Calculated properties

formula & space group & method & result \\
\hline
TaTiV5Pd & Immm & PBEsol & volume of the conventional unit cell 224.6 Å³; number of formula units Z 2 \\
RaCoF6 & P-1 & r2SCAN+U & volume of the conventional unit cell 112.6 Å³; number of atoms in the cell 8 \\
beta-Zn₂P₂O₇ & - & optB88-vdW+U & volume of the conventional unit cell (22 atoms) 232.0 Å³ \\
trigonal Ni₂AuCuSn₄ & P3̄m1, No. 164 & MACE-MPA-0 (machine-learned potential) & volume of the conventional unit cell 154.9 Å³; number of formula units Z 1 \\
cubic MnCoNiIn & F4̄3m, No. 216 & r2SCAN & volume of the conventional unit cell (16 atoms) 217.0 Å³ \\
CoPd & P3m1 & PBE & volume of the conventional unit cell (Z = 3) 80.29 Å³ \\
orthorhombic MnSi₂ & Fddd, No. 70 & r2SCAN+rVV10 & volume of the conventional unit cell 277.4 Å³; number of formula units Z 8 \\
monoclinic BaSc(AsO₄)₂ & C2/m, No. 12 & r2SCAN & volume of the conventional unit cell 384.7 Å³; number of formula units Z 2 \\